{"formula": "trigonal KCu3O2", "sg": "P-3m1", "xc": "PBEsol", "unit-cell volume [Å³]": 108.9, "number of formula units Z": 1, "volume per atom [Å³]": 18.15}
{"formula": "In4AlAs5", "sg": "I-4m2", "xc": "r2SCAN", "cell volume (20 atoms) [Å³]": 545.2, "volume per atom [Å³]": 27.26}
{"formula": "monoclinic RuRhAs2", "sg": "P21/m", "xc": "r2SCAN", "volume of the conventional unit cell [Å³]": 123.5, "number of atoms in the cell": 8}
{"formula": "zinc blende indium phosphide", "sg": "F-43m", "xc": "WC", "volume of the conventional unit cell [Å³]": 203.2, "number of formula units Z": 4}